{"compound": "Y6PtTe3S2", "space_group": "C2/m", "system": "Br substituting for S, 1 in 8", "method": "PET-OMAD-S (machine-learned potential)", "substitution energy [eV]": 1.68}
{"compound": "NaCd4As3", "space_group": "R-3m", "system": "Mg substituting for Cd (3-fold site), 1 in 16", "method": "HSE06", "remark": "doubtful: it includes the strain energy of another functional's geometry", "substitution energy [eV]": -0.97}
{"compound": "Ga4 S1 Te3", "space_group": "P-3m1", "system": "Zn-for-Ga substitution (site 2 of 4), sublattice concentration 1/24", "method": "r²SCAN+D3(BJ)-ATM+SOC", "remark": "doubtful: it includes the strain energy of another functional's geometry", "substitution energy [eV]": 0.59}
{"compound": "15R-SiC", "system": "O-for-C substitution (site 2 of 5), sublattice concentration 1/35", "method": "HSE06", "remark": "doubtful: it includes the strain energy of another functional's geometry", "substitution energy [eV]": 0.82}
{"compound": "Sn1 Te3", "space_group": "P4/mmm", "system": "As-for-Sn substitution, sublattice concentration 1/8", "method": "PET-OMat-S (machine-learned potential)", "substitution energy [eV]": 1.11}
{"compound": "Al6 Co1 La1", "space_group": "P4/mmm", "system": "Ga-for-Al substitution (5-fold site), sublattice concentration 1/24", "method": "SCAN+rVV10", "remark": "doubtful: it includes the strain energy of another functional's geometry", "substitution energy [eV]": -0.61}
{"compound": "O4 Sn3 Zn1", "space_group": "Amm2", "system": "Ga-for-Zn substitution (site 1 of 2), sublattice concentration 1/4", "method": "HSE06+D3(BJ)", "remark": "doubtful: it includes the strain energy of another functional's geometry", "substitution energy [eV]": -0.01}
{"compound": "Ge4 La2 Pd3 Zn1", "space_group": "C222", "system": "Sn-for-Ge substitution (site 2 of 3), sublattice concentration 1/12", "method": "optB88-vdW", "remark": "doubtful: it includes the strain energy of another functional's geometry", "substitution energy [eV]": 0.42}
{"compound": "D03 Fe3Ga", "system": "Pb-for-Ga substitution, sublattice concentration 1/8", "method": "LDA", "remark": "doubtful: it includes the strain energy of another functional's geometry", "substitution energy [eV]": 2.43}
{"compound": "Au1 Sb2 Sn3", "space_group": "I4/mmm", "system": "Ge-for-Sn substitution (next to 4 Au and 2 Sb), sublattice concentration 1/15", "method": "r²SCAN", "substitution energy [eV]": 0.79}
{"compound": "NaCl-type GaTe", "system": "Zn-for-Ga substitution, sublattice concentration 1/27", "method": "r²SCAN+SOC", "remark": "doubtful: it includes the strain energy of another functional's geometry", "substitution energy [eV]": -0.29}
{"compound": "WMo3S2Te6", "space_group": "Pm", "system": "Nb substituting for Mo (site 3 of 3), 1 in 6", "method": "HSE06+D3(BJ)", "substitution energy [eV]": -0.97}
{"compound": "PdNi6", "space_group": "I4/mmm", "system": "Au substituting for Ni (site 2 of 3), 1 in 30", "method": "r²SCAN", "substitution energy [eV]": 0.48}
{"compound": "Nb1 Se8 Ta1 W2", "space_group": "P3m1", "system": "Mo-for-W substitution (site 2 of 2), sublattice concentration 1/8", "method": "LDA", "remark": "doubtful: it includes the strain energy of another functional's geometry", "substitution energy [eV]": -0.36}
{"compound": "InGa5AsSb5", "space_group": "P3m1", "system": "P substituting for Sb (site 1 of 5), 1 in 20", "method": "PET-OMAD-S (machine-learned potential)", "substitution energy [eV]": -0.20}
{"compound": "Mo1 Ta2 V3", "space_group": "R-3m", "system": "Zr-for-vanadium substitution, sublattice concentration 1/12", "method": "LDA", "remark": "doubtful: it includes the strain energy of another functional's geometry", "substitution energy [eV]": 1.46}
{"compound": "chalcopyrite CuInSe2", "space_group": "I-42d", "system": "Ag-for-Cu substitution, sublattice concentration 1/10", "method": "vdW-DF3-opt1", "remark": "doubtful: it includes the strain energy of another functional's geometry", "substitution energy [eV]": 0.22}
{"compound": "Sn2 Ti1 V5", "space_group": "P-4m2", "system": "Ta-for-Ti substitution, sublattice concentration 1/4", "method": "PET-MAD-S 1.6 (machine-learned potential)", "substitution energy [eV]": 0.41}
{"compound": "Au1 Pt3 Zn4", "space_group": "P4/mmm", "system": "Fe-for-Pt substitution (site 2 of 2), sublattice concentration 1/12", "method": "PBEsol", "substitution energy [eV]": 1.56}
{"compound": "Ni8AgCu4Sn3", "space_group": "Pmmm", "system": "Ga substituting for Ni (next to 2 Ag, 4 Cu, 4 Ni and 2 Sn), 1 in 16", "method": "AM05", "remark": "doubtful: it includes the strain energy of another functional's geometry", "substitution energy [eV]": 0.07}
{"compound": "Pt1 Si4 Ti3", "space_group": "Pm", "system": "Ta-for-Ti substitution (site 3 of 3), sublattice concentration 1/12", "method": "HSE06", "remark": "doubtful: it includes the strain energy of another functional's geometry", "substitution energy [eV]": 0.65}
{"compound": "VB2", "space_group": "P-3m1", "system": "F substituting for B, 1 in 36", "method": "HSE06", "substitution energy [eV]": 3.41}
{"compound": "Ba2 Ca1 Sr1 Te4", "space_group": "P2/m", "system": "Sb-for-Te substitution (next to 3 Ba, 2 Ca and 1 Sr), sublattice concentration 1/16", "method": "vdW-DF-C09", "remark": "doubtful: it includes the strain energy of another functional's geometry", "substitution energy [eV]": 2.52}
{"compound": "CdZn3Te4", "space_group": "P1", "system": "Al substituting for Cd, 1 in 4", "method": "PBEsol", "remark": "doubtful", "substitution energy [eV]": 0.79}